1. ZnP₂O₆ (Cc): r2SCAN vibrational free energy at 50 K 96 meV per atom, vibrational free energy at 100 K 94 meV per atom, vibrational free energy at 200 K 84 meV per atom, vibrational free energy at 298 K 69 meV per atom, vibrational free energy at 1000 K -162 meV per atom
2. CsTlPb (Cm): r2SCAN vibrational free energy at 50 K 5 meV per atom, vibrational free energy at 100 K -10 meV per atom, vibrational free energy at 200 K -58 meV per atom, vibrational free energy at 298 K -117 meV per atom, vibrational free energy at 600 K -345 meV per atom, vibrational free energy at 1000 K -707 meV per atom
3. SrTiTeO₆ (P312): r2SCAN vibrational free energy at 50 K 70 meV per atom, vibrational free energy at 100 K 69 meV per atom, vibrational free energy at 200 K 60 meV per atom, vibrational free energy at 298 K 43 meV per atom, vibrational free energy at 600 K -41 meV per atom, vibrational free energy at 1000 K -208 meV per atom
4. Zr₄SiN₂ (Cmcm): r2SCAN vibrational free energy at 50 K 52 meV per atom, vibrational free energy at 100 K 50 meV per atom, vibrational free energy at 200 K 39 meV per atom, vibrational free energy at 298 K 20 meV per atom, vibrational free energy at 600 K -78 meV per atom, vibrational free energy at 1000 K -267 meV per atom
5. Ba₂Bi₃ (Immm): r²SCAN+rVV10 vibrational free energy at 50 K 9 meV per atom, vibrational free energy at 100 K -3 meV per atom, vibrational free energy at 200 K -43 meV per atom, vibrational free energy at 298 K -95 meV per atom, vibrational free energy at 600 K -300 meV per atom, vibrational free energy at 1000 K -631 meV per atom
6. MgB₇ (Imma): r2SCAN vibrational free energy at 50 K 120 meV per atom, vibrational free energy at 100 K 119 meV per atom, vibrational free energy at 200 K 117 meV per atom, vibrational free energy at 298 K 111 meV per atom, vibrational free energy at 600 K 68 meV per atom, vibrational free energy at 1000 K -37 meV per atom
7. EuI₂ (Pnma): r²SCAN+rVV10 vibrational free energy at 50 K 12 meV per atom, vibrational free energy at 100 K 1 meV per atom, vibrational free energy at 200 K -35 meV per atom, vibrational free energy at 298 K -84 meV per atom, vibrational free energy at 600 K -278 meV per atom, vibrational free energy at 1000 K -596 meV per atom
8. BaNd2PtO5 (P4/mbm): r2SCAN vibrational free energy at 50 K 49 meV per atom, vibrational free energy at 100 K 47 meV per atom, vibrational free energy at 200 K 32 meV per atom, vibrational free energy at 298 K 8 meV per atom, vibrational free energy at 600 K -103 meV per atom, vibrational free energy at 1000 K -308 meV per atom